Computed values

When CrNiAs [P-62m, #189] is calculated with DFT-r2SCAN, the avg. Bader vol. (Cr) is 10.9 Å^3, the avg. Bader vol. (Ni) is 12.0 Å^3 and the avg. Bader vol. (As) is 17.6 Å^3.